First-principles data

## Ca16La7BeSb8O48 [P1]
r2SCANh results
remark: the magnetic order is undecided
largest site-resolved magnetic moment: 0.52 μ_B

## ZrOTe [P4/nmm]
r2SCAN+rVV10 results
exfoliation energy (E_exf): 22.6 meV Å⁻²
exfoliation energy per atom: 50 meV atom⁻¹
ionization potential (IP) of the isolated layer: 5.50 eV

## Fe4CoRh [C2/m]
DFT-r2SCAN results
bulk modulus K: 195 GPa

## Sr2Ir4GeSb3 [P-4m2]
DFT-r2SCAN results
imaginary part of the interband dielectric function at 3 eV: 7.1
imaginary part of the interband dielectric function at 5 eV: 6.5

## Rb2Ni2TeO6 [C2/m], temperature: 300 K
r2SCAN+U results
50% quantile of the κ_L-weighted phonon frequency distribution: 65 1/cm
90% quantile of the κ_L-weighted phonon frequency distribution: 212 1/cm

## TiNbRh6In4 [Cmmm]
HISS+SOC results
density of states within about 0.4 eV of the Fermi energy: 0.380 states/eV per atom

## BaTiO3/YInO3 on PrScO3(001)
a dielectric-dependent hybrid + spin-orbit coupling results
remark: this method failed a lab check: barrier for electrons
ΔE_c (YInO3 relative to BaTiO3): 1.329 eV

## melt-quenched amorphous Sn-In-Ga-O (cation ratio Sn:In:Ga = 69:22:9)
r2SCAN+rVV10 results
remark: a learned potential made the glass; this method failed its lab check; its conductivities tend to be low
Allen–Feldman thermal conductivity κ_AF at 300 K: 0.833 W/(m·K)
thermal diffusivity coefficient at 300 K: 0.336 mm²/s